formula  symmetry  functional  result
Ta2NbC3  Immm  PBEsol  unit cell volume 131.7 Å³; number of formula units Z 2; volume per atom 10.97 Å³
Sn3GeS2Se6  P3m1  HSE06+D3(BJ)  volume of the unit cell 276.9 Å³; number of formula units Z 1